Simulation summary

| formula | space group | functional | result |
|---|---|---|---|
| BiSbCr2O6 | R3 | PET-OMat-S (machine-learned potential) | unit-cell volume (hexagonal axes, 30 atoms) 393.5 Å³; volume per atom 13.12 Å³ |
| Hg3Pt3Sc2Zr | Amm2 | r2SCAN meta-GGA | unit-cell volume (18 atoms) 346.5 Å³ |
| Mn2VO3(PO4) | Cm | r2SCAN+U | unit-cell volume 265.1 Å³; number of formula units Z 2 |
| Cu2LaBaGe2 | P-3m1 | r2SCAN meta-GGA | unit-cell volume (6 atoms) 144.3 Å³ |